{"formula": "glassy hafnium lutetium titanium oxide (Hf0.8Lu0.12Ti0.08O1.94)", "xc": "r2SCAN+rVV10", "remark": "a learned potential made the glass", "average Born effective charge of Hf [e]": 5.01, "average Born effective charge of Lu [e]": 3.89, "average Born effective charge of O [e]": -2.51, "average Born effective charge of Ti [e]": 4.81}
{"formula": "glassy Ge3Se3S4", "xc": "r2SCAN+rVV10", "remark": "a learned potential made the glass", "average Born effective charge of Ge [e]": 2.46, "average Born effective charge of S [e]": -1.26, "average Born effective charge of Se [e]": -0.80}
{"formula": "glassy Sn-Hf-O (cation ratio Sn:Hf = 71:29)", "xc": "r2SCAN+rVV10", "remark": "a learned potential made the glass", "average Born effective charge of Hf [e]": 4.93, "average Born effective charge of O [e]": -2.20, "average Born effective charge of Sn [e]": 4.17}
{"formula": "amorphous Si59Al30Zr11 oxynitride with 34% N", "xc": "r2SCAN+rVV10", "remark": "a learned potential made the glass", "average Born effective charge of Al [e]": 2.81, "average Born effective charge of N [e]": -2.28, "average Born effective charge of O [e]": -1.93, "average Born effective charge of Si [e]": 3.25, "average Born effective charge of Zr [e]": 4.48}
{"formula": "amorphous La50Hf40Bi10 oxide", "xc": "r2SCAN+rVV10", "remark": "a learned potential made the glass", "average Born effective charge of Bi [e]": 3.88, "average Born effective charge of Hf [e]": 4.79, "average Born effective charge of La [e]": 4.19, "average Born effective charge of O [e]": -2.59}
{"formula": "glassy boron silicon phosphorus oxide (Si/(B+Si+P) = 0.32, P/(B+Si+P) = 0.23)", "xc": "r2SCAN+rVV10", "remark": "a learned potential made the glass; the cells have voids", "average Born effective charge of B [e]": 2.38, "average Born effective charge of O [e]": -1.54, "average Born effective charge of P [e]": 3.45, "average Born effective charge of Si [e]": 3.33}
{"formula": "glassy B0.5N0.5:H (10 at.% H, density 2.559 g/cm³)", "xc": "r2SCAN+rVV10", "remark": "a learned potential made the glass", "average Born effective charge of B [e]": 2.07, "average Born effective charge of H [e]": 0.30, "average Born effective charge of N [e]": -2.08}
{"formula": "glassy Se-As (28 at.% As, balance Se)", "xc": "r2SCAN+rVV10", "remark": "a learned potential made the glass", "average Born effective charge of As [e]": 1.68, "average Born effective charge of Se [e]": -0.65}
{"formula": "glassy Te-Sb-Se-Ge (30 at.% Sb, 19 at.% Se and 17 at.% Ge, balance Te)", "xc": "r2SCAN+rVV10", "remark": "a learned potential made the glass", "average Born effective charge of Ge [e]": 2.37, "average Born effective charge of Sb [e]": 2.88, "average Born effective charge of Se [e]": -2.53, "average Born effective charge of Te [e]": -2.30}
{"formula": "glassy P16O60Al8Na14K2", "xc": "r2SCAN+rVV10", "remark": "a learned potential made the glass", "average Born effective charge of Al [e]": 2.78, "average Born effective charge of K [e]": 1.20, "average Born effective charge of Na [e]": 1.09, "average Born effective charge of O [e]": -1.53, "average Born effective charge of P [e]": 3.23}
{"formula": "glassy silicon germanium magnesium oxide (Ge/(Si+Ge+Mg) = 0.24, Mg/(Si+Ge+Mg) = 0.2)", "xc": "r2SCAN+rVV10", "remark": "a learned potential made the glass", "average Born effective charge of Ge [e]": 3.23, "average Born effective charge of Mg [e]": 2.03, "average Born effective charge of O [e]": -1.65, "average Born effective charge of Si [e]": 3.21}
{"formula": "glassy S-Ge-Sb-As (16 at.% Ge, 10 at.% Sb and 6 at.% As, balance S)", "xc": "r2SCAN+rVV10", "remark": "a learned potential made the glass", "average Born effective charge of As [e]": 1.92, "average Born effective charge of Ge [e]": 2.62, "average Born effective charge of S [e]": -1.16, "average Born effective charge of Sb [e]": 2.61}
{"formula": "glassy aluminum silicon boron oxide (Si/(Al+Si+B) = 0.26, B/(Al+Si+B) = 0.05)", "xc": "r2SCAN+rVV10", "remark": "a learned potential made the glass", "average Born effective charge of Al [e]": 2.75, "average Born effective charge of B [e]": 2.22, "average Born effective charge of O [e]": -1.73, "average Born effective charge of Si [e]": 3.15}
{"formula": "glassy SiZrLaON (23.7 at.% Si, 6.8 at.% Zr, 5.4 at.% La, 53.8 at.% O and 10.2 at.% N)", "xc": "r2SCAN+rVV10", "remark": "a learned potential made the glass", "average Born effective charge of La [e]": 4.05, "average Born effective charge of N [e]": -2.38, "average Born effective charge of O [e]": -2.00, "average Born effective charge of Si [e]": 3.34, "average Born effective charge of Zr [e]": 4.59}
{"formula": "glassy Nb-Ta-O (cation ratio Nb:Ta = 72:28)", "xc": "r2SCAN+rVV10", "remark": "a learned potential made the glass; the cells have voids", "average Born effective charge of Nb [e]": 6.16, "average Born effective charge of O [e]": -2.49, "average Born effective charge of Ta [e]": 6.53}
{"formula": "glassy SiAlYON (19.8 at.% Si, 8.8 at.% Al, 8.1 at.% Y, 60.2 at.% O and 3.2 at.% N)", "xc": "r2SCAN+rVV10", "remark": "a learned potential made the glass", "average Born effective charge of Al [e]": 2.74, "average Born effective charge of N [e]": -2.11, "average Born effective charge of O [e]": -1.82, "average Born effective charge of Si [e]": 3.18, "average Born effective charge of Y [e]": 3.59}
{"formula": "amorphous Al80Si20 oxide", "xc": "r2SCAN+rVV10", "remark": "a learned potential made the glass", "average Born effective charge of Al [e]": 2.78, "average Born effective charge of O [e]": -1.78, "average Born effective charge of Si [e]": 3.14}
{"formula": "glassy SbSe", "xc": "r2SCAN+rVV10", "remark": "a learned potential made the glass", "average Born effective charge of Sb [e]": 2.30, "average Born effective charge of Se [e]": -2.30}
{"formula": "glassy HfLaScON (19.6 at.% Hf, 11.1 at.% La, 7.7 at.% Sc, 49.9 at.% O and 11.7 at.% N)", "xc": "r2SCAN+rVV10", "remark": "a learned potential made the glass", "average Born effective charge of Hf [e]": 4.69, "average Born effective charge of La [e]": 4.26, "average Born effective charge of N [e]": -3.16, "average Born effective charge of O [e]": -2.62, "average Born effective charge of Sc [e]": 3.68}
{"formula": "glassy tin silicon tungsten oxide (Si/(Sn+Si+W) = 0.3, W/(Sn+Si+W) = 0.2)", "xc": "r2SCAN+rVV10", "remark": "a learned potential made the glass", "average Born effective charge of O [e]": -1.85, "average Born effective charge of Si [e]": 3.41, "average Born effective charge of Sn [e]": 4.08, "average Born effective charge of W [e]": 4.93}
{"formula": "glassy zinc indium gallium tin oxide (In/(Zn+In+Ga+Sn) = 0.2, Ga/(Zn+In+Ga+Sn) = 0.13, Sn/(Zn+In+Ga+Sn) = 0.05)", "xc": "r2SCAN+rVV10", "remark": "a learned potential made the glass", "average Born effective charge of Ga [e]": 2.90, "average Born effective charge of In [e]": 3.17, "average Born effective charge of O [e]": -2.07, "average Born effective charge of Sn [e]": 3.97, "average Born effective charge of Zn [e]": 2.12}
{"formula": "amorphous La53Zr40Ta7 oxide", "xc": "r2SCAN+rVV10", "remark": "a learned potential made the glass", "average Born effective charge of La [e]": 4.19, "average Born effective charge of O [e]": -2.62, "average Born effective charge of Ta [e]": 6.05, "average Born effective charge of Zr [e]": 4.96}
{"formula": "glassy aluminum silicon magnesium strontium oxide (Si/(Al+Si+Mg+Sr) = 0.26, Mg/(Al+Si+Mg+Sr) = 0.19, Sr/(Al+Si+Mg+Sr) = 0.14)", "xc": "r2SCAN+rVV10", "remark": "a learned potential made the glass", "average Born effective charge of Al [e]": 2.60, "average Born effective charge of Mg [e]": 2.01, "average Born effective charge of O [e]": -1.76, "average Born effective charge of Si [e]": 2.98, "average Born effective charge of Sr [e]": 2.43}
{"formula": "amorphous Si34Se66", "xc": "r2SCAN+rVV10", "remark": "a learned potential made the glass", "average Born effective charge of Se [e]": -1.09, "average Born effective charge of Si [e]": 2.12}
{"formula": "glassy zirconium titanium lanthanum oxide (Ti/(Zr+Ti+La) = 0.3, La/(Zr+Ti+La) = 0.2)", "xc": "r2SCAN+rVV10", "remark": "a learned potential made the glass", "average Born effective charge of La [e]": 4.40, "average Born effective charge of O [e]": -2.59, "average Born effective charge of Ti [e]": 4.75, "average Born effective charge of Zr [e]": 5.22}
{"formula": "amorphous Al66La34 oxide", "xc": "r2SCAN+rVV10", "remark": "a learned potential made the glass", "average Born effective charge of Al [e]": 2.72, "average Born effective charge of La [e]": 3.97, "average Born effective charge of O [e]": -2.10}
{"formula": "glassy AlBaON (40.7 at.% Al, 5 at.% Ba, 31 at.% O and 23.4 at.% N)", "xc": "r2SCAN+rVV10", "remark": "a learned potential made the glass", "average Born effective charge of Al [e]": 2.58, "average Born effective charge of Ba [e]": 2.72, "average Born effective charge of N [e]": -2.35, "average Born effective charge of O [e]": -2.06}